At the r2SCAN meta-GGA level, rhombohedral intermetallic Zr₂Mn₃Ni [R3̄m] shows a unit-cell volume (hexagonal axes) of 287.6 Å³ and a number of atoms in the cell of 18. At the DFT-LDA level, trigonal Ti₂Mo₂S₅Se₃ [P3m1] shows a volume of the conventional unit cell (12 atoms) of 219.9 Å³. According to r²SCAN+rVV10, monoclinic NbWS₄ (niobium tungsten sulfide) [Pm] has a conventional cell volume of 112.1 Å³ and a number of atoms in the cell of 6. At the r2SCAN meta-GGA level, orthorhombic SrW₄Ge (strontium tungsten germanide) [Amm2] shows a volume of the conventional unit cell (Z = 26) of 3190 Å³ and a volume per atom of 20.45 Å³. According to r2SCAN meta-GGA, orthorhombic intermetallic Ca₂AgZn₅ [Cmcm] has a unit cell volume (Z = 4) of 635.8 Å³. At the DFT (PBEsol) level, orthorhombic NdNiGe (neodymium nickel germanide) [Pnma] shows a unit cell volume (12 atoms) of 220.2 Å³. According to r²SCAN+rVV10, monoclinic Rb₅US₅ (rubidium uranium sulfide) [C2/m] has a conventional cell volume (Z = 2) of 739.9 Å³. According to PBE+D3, monoclinic AlVTe₂O₈ [P2₁/c] has a unit-cell volume (Z = 4) of 621.1 Å³.